With WC, we obtain for the (010) surface plane of ZnRh₂Y₂ in #15 (thickness t = 10.6 Å) a DOS near E_F (about ±0.2 eV) of 0.589 states/eV per atom.

With HSE06 hybrid DFT, we obtain for Au₃BaSi in #160 a DOS near E_F (about ±0.2 eV) of 0.268 states/eV per atom.